HSEsol+SOC gives the (11-20) surface of HfAgZn (P-6m2) (11.3 Å film) a density of states within about 0.2 eV of the Fermi level of 0.649 states/eV per atom. GGA-PBEsol predicts that BiCuSr (P-6m2, no. 187) has a density of states within about 0.2 eV of the Fermi level of 0.281 states/eV per atom, a mean Fermi velocity of 3.883 10⁵ m/s, a shear modulus (Hill average) of 27.59 GPa, a Young's modulus (Hill average) of 69.34 GPa, an elastic constant C11 of 107.5 GPa and an elastic constant C12 of 46.21 GPa. r2SCAN+D3(BJ)-ATM+SOC predicts that Mo3Nb (Cmcm) (on the lattice of Ta3Nb) has a density of states within about 0.2 eV of the Fermi level of 0.484 states/eV per atom. DFT-LDA gives CuNb (Pmmn, no. 59) a density of states within about 0.2 eV of the Fermi level of 0.617 states/eV per atom and a mean Fermi velocity of 3.711 10⁵ m/s. r²SCAN predicts that Ga2TiZn (P4/mmm, no. 123) (fixed MgTiGa2 cell) has a density of states within about 0.2 eV of the Fermi level of 0.298 states/eV per atom, a mean Fermi velocity of 6.712 10⁵ m/s, a shear modulus (Hill average) of 52.74 GPa, a Young's modulus (Hill average) of 128.7 GPa, an elastic constant C11 of 150.6 GPa and an elastic constant C12 of 29.83 GPa. BLYP predicts that SnCoZn2 (P6_3/mmc, no. 194) has a density of states within about 0.2 eV of the Fermi level of 0.345 states/eV per atom. GGA-PBEsol predicts that ScPt2Pb (Cmcm) has a density of states within about 0.2 eV of the Fermi level of 0.467 states/eV per atom, a shear modulus (Hill average) of 35.33 GPa, a Young's modulus (Hill average) of 96.35 GPa, a Poisson's ratio (Hill average) of 0.364, a longitudinal speed of sound in a polycrystal of 3.439 km/s and a transverse speed of sound in a polycrystal of 1.592 km/s. HSE predicts that Zr2Co2Ag (Immm) (-1.5% biaxial strain in the (001) plane) (remark: doubtful: it relaxed to a cell whose proportions differ from the given one's by over 8%) has a density of states within about 0.2 eV of the Fermi level of 0.528 states/eV per atom, a spin polarisation near the Fermi level of -3.20 %, a largest spin moment on one atom of 1.697 μB, an energy relative to the unstrained cell of 4.231 meV/atom and a mean in-plane stress, positive in tension of -2.635 GPa. WC predicts that Ta2ZrVGe2 (I4mm, no. 107) has a density of states within about 0.2 eV of the Fermi level of 0.556 states/eV per atom. GGA-PBEsol gives Ga3In2N3Sb2 (R3m, no. 160) a density of states within about 0.2 eV of the Fermi level of 0.212 states/eV per atom. optPBE-vdW predicts that PdPt2TeSe5 (Cm, no. 8) (remark: doubtful) has a density of states within about 0.2 eV of the Fermi level of 0.312 states/eV per atom. GGA-PBEsol predicts that SnMoNbC (P-3m1, no. 164) has a density of states within about 0.2 eV of the Fermi level of 0.555 states/eV per atom, a shear modulus (Hill average) of 79.50 GPa, a Young's modulus (Hill average) of 209.1 GPa, an elastic constant C11 of 282.9 GPa, an elastic constant C12 of 133.1 GPa and an elastic constant C13 of 141.3 GPa. rev-vdW-DF2 predicts that 1T-PtSe2 (P-3m1, no. 164) (+3.6% [1-100]/[11-20] shear strain) has a density of states within about 0.2 eV of the Fermi level of 0.279 states/eV per atom, a mean Fermi velocity of 4.319 10⁵ m/s, an energy relative to the unstrained cell of 4.823 meV/atom and a shear stress of 2.108 GPa. r²SCAN gives ZrAl3-type Pd3In (I4/mmm) (+2% uniaxial strain along [001], other dimensions held) a density of states within about 0.2 eV of the Fermi level of 0.325 states/eV per atom, an energy relative to the unstrained cell of 3.806 meV/atom and a uniaxial stress, positive in tension of 3.717 GPa. SCAN gives Sn5Ge2Si3 (Imm2, no. 44) ((100) plane strained biaxially by -2.4%, remaining dimensions unchanged) a density of states within about 0.2 eV of the Fermi level of 0.095 states/eV per atom. r²SCAN predicts that GaIrV6 (Pm-3, no. 200) has a density of states within about 0.2 eV of the Fermi level of 0.879 states/eV per atom.